Calculated properties

Cr2O3 (R-3c); r2SCAN+U; Pugh's ratio B/G: 1.93; compressional wave velocity: 8.70 km/s; shear-wave speed c_s: 4.81 km/s; Debye sound velocity v_D: 5.36 km/s; θ_D: 748 K; minimum phonon thermal conductivity: 2.2 W/m-K [experimental value: longitudinal speed of sound 8.72 km/s (α-Al2O3 type (trigonal), single crystal, 293 K, Hill average, ultrasonic pulse), transverse speed of sound 4.851 km/s (α-Al2O3 type (trigonal), single crystal, 293 K, Hill average, ultrasonic pulse), Debye temperature 755.7 K (α-Al2O3 type (trigonal), single crystal, 293 K, from elastic constants, from Hill average moduli, ultrasonic pulse)]
Mg₂OS (Pmmn, orthorhombic), 6 GPa; PET-OMat-S (machine-learned potential); directionally averaged lattice thermal conductivity κ_L at 300 K: 11.79 W/m-K; Tr(κ_L)/3 at 300 K with zero isotopic mass variance: 12.26 W/m-K
TaRhGa2 (P4/mmm); DFT-r2SCAN (remark: metallic, and in good metals electrons carry most of the heat); Pugh's ratio B/G: 2.51; compressional wave velocity: 4.97 km/s; shear-wave speed c_s: 2.53 km/s; Debye sound velocity v_D: 2.84 km/s; θ_D: 344 K; minimum phonon thermal conductivity: 0.92 W/m-K
crystalline TaTl/a-HfO₂, with 2 O/nm² at the interface; DFT-r2SCAN (remark: a learned potential made the glass; this method failed its lab check); effective work function: 3.967 eV
beta-Si₃N₄, carbon incorporated on the silicon sublattice complexed with oxygen incorporated on the nitrogen sublattice; DFT-r2SCAN (remark: the host may rearrange around O_N(0)); E_b (> 0 is attractive) for C_Si× + O_N× ⇌ (C_Si-O_N)×: 2.68 eV
La₆SiSb₂S₃ (C2/m, monoclinic); r2SCAN+rVV10; Fermi-level DOS including spin-orbit effects: 0.36 per eV per atom
strontium silver magnesium phosphide Sr₃Ag₂Mg₂P₄ (P-3m1, trigonal), under biaxial strain of -2% in the (10-10) plane; CAM-B3LYP; computed VBM–CBM gap: 3.23 eV
nickel aluminum silicide Ni₅AlSi (P4/mmm, tetragonal); DFT-r2SCAN; number of electrons in occupied 3d states per Ni atom: 8.9; centroid of the occupied Ni 3d PDOS (E_F = 0): -1.82 eV; number of electrons in occupied 3p states per Al atom: 2.5; centroid of the occupied Al 3p PDOS (E_F = 0): -3.88 eV; number of electrons in occupied 3p states per Si atom: 3.2; centroid of the occupied Si 3p PDOS (E_F = 0): -4.12 eV
barium cadmium oxide BaCdO₂ (Pnma, orthorhombic); DFT-r2SCAN; r2SCAN E_g w/o SOC: 1.47 eV
C13H10F2N2O3 (P-1); DFT-HSE06; computed VBM–CBM gap: 4.32 eV
(NO₂)PtF₆(111) (Cmmm, orthorhombic); r2SCAN+rVV10; surface energy σ: 0.21 J m-2
BaCo₂(PO₄)₂ (R-3, rhombohedral), calculated at 300 K; r2SCAN+U; phonon thermal conductivity: 3.8 W/m-K; monoisotopic lattice thermal conductivity: 3.8 W/m-K; lattice contribution to the thermal conductivity with 100 nm grains: 2.9 W/m-K; phonon thermal diffusivity D_ph: 1.6 mm²/s; C_V per unit volume: 2.34 MJ/(m³ K); anharmonic linewidth/frequency (heat-capacity-weighted, %): 2.1
lithium titanium ruthenium phosphide LiTiRuP (F-43m, cubic); DFT (LDA); lowest zone-centre optic mode frequency (negative when imaginary): 262.8 cm-1
lanthanum silver titanium oxide La₂AgTiO₆ (P2₁/c, monoclinic); DFT-HSE06; total magnetic moment per atom: 0.00 Bohr magnetons per atom
ordered Ge₀.₁₈₇₅Si₀.₈₁₂₅ (P1, triclinic); DFT-r2SCAN; largest linear electro-optic coefficient: 0.02 pm/V; maximum electro-optic figure of merit n³r: 0.78 pm/V; maximum electro-optic figure of merit n³r/ε (ε along the field): 0.06 pm/V
LiAc2RuO6 (P21/c); DFT-r2SCAN; computed lowest direct bandgap: 1.26 eV; bandgap calculated with spin–orbit coupling (SOC): 1.24 eV
cadmium mercury zinc sulfide CdHg₂ZnS₄ (I-42m, tetragonal); PET-OMAD-S (machine-learned potential); ΔE_f: -0.45 eV per atom
calcium palladium phosphide Ca₂Pd₃P₃ (Immm, orthorhombic); DFT-r2SCAN; modulus of rigidity: 48.3 GPa; Young's modulus E: 126 GPa; Poisson's ratio: 0.31; ρ: 5.74 g/cc; bulk modulus B: 106 GPa; universal anisotropy: 0.17
Co5Si (Pmmn); DFT-r2SCAN; μ_0M: 1.48 T; spin polarization at the Fermi level: -58 %
lithium strontium thorium selenide Li₂SrThSe₄ (P2/m, monoclinic); r2SCAN+rVV10; E above hull: 62 meV/atom; atomization energy per atom: 4.64 eV per atom; ρ: 5.31 g/cc; formation energy with SOC: -1.844 eV per atom
NaInSe2 (R-3m); DFT-r2SCAN; ΔE_f: -1.01 eV per atom
Mn2Bi3 (R-3c); DFT-r2SCAN; absolute local spin moment on Mn including SOC: 3.93 μ_B; absolute local spin moment on Bi including SOC: 0.15 μ_B; net spin magnetic moment including spin–orbit interaction: 7.15 μB per formula unit
Y6GeAs2Te3 (C2/m); r2SCAN+rVV10; ⟨V_Bader⟩(Y): 16.4 Å3; ⟨V_Bader⟩(Ge): 35.2 Å3; ⟨V_Bader⟩(As): 34.3 Å3; ⟨V_Bader⟩(Te): 40.2 Å3
Bi₃AsTe₃S₃ (R3m, rhombohedral); r2SCAN+rVV10; hole effective mass m_h* in the (001) plane: 0.41 m_e; c-axis hole mass m_h,c: 1.4 m_e
calcium osmium silicide CaOsSi (P4/nmm, tetragonal); DFT-r2SCAN; reflectance at 450 nm: 34 %; reflectance at 550 nm: 34 %; reflectance at 633 nm: 42 %; reflectance at 650 nm: 46 %
W2MoGe3Si3 (Fmm2), Zn substituting for Si (next to 1 Ge, 4 Mo, 4 Si and 1 W), 1 in 12; DFT-r2SCAN; ΔE_sub: 1.01 eV
Pd-In compound Pd₃In (Pmmn, orthorhombic); DFT-r2SCAN; worst-axis ρ_0λ: 13.5 ×10⁻¹⁶ Ω m²
Ti2(PO4)2(SeO4) (Cc); DFT-HSE06; computed lowest direct bandgap: 4.35 eV; bandgap calculated with spin–orbit coupling (SOC): 4.35 eV
hexagonal BN, nickel incorporated on the boron sublattice; r2SCAN+rVV10 with HSE06 band edges; (+1/0) level relative to the valence band maximum: 1.03 eV; (+1/0) level's depth below the conduction band minimum: 4.49 eV; (0/-1) level relative to the valence band maximum: 2.71 eV; (0/-1) level's depth below the conduction band minimum: 2.81 eV; (-1/-2) level relative to the valence band maximum: 5.22 eV; (-1/-2) level's depth below the conduction band minimum: 0.30 eV
barium strontium tin chloride BaSr₂SnCl₈ (Pmmm, orthorhombic); r2SCAN+rVV10 shifted to the HSE06 gap; zero-frequency electronic refractive index: 1.84; electronic dielectric constant: 3.40; refractive index n (λ = 589 nm): 1.89; Δn(λ → ∞): 0.009; birefringence at 589 nm: 0.010; Abbe number: 27
Fd-3m Si(100) on Pa-3 RuSe2(100); r2SCAN+rVV10 with HSE06 band edges; E_v(Si) - E_v(RuSe₂): 1.05 eV; E_c(Si) - E_c(RuSe₂): 0.94 eV
strontium calcium silicide SrCaSi (Pnma, orthorhombic), strontium vacancy; r2SCAN with HSE06 band edges (remark: further charges may be stable); ZPL (e⁻ capture at q = +2): 0.60 eV; lattice relaxation energy for electron capture by the +2 charge state: 0.68 eV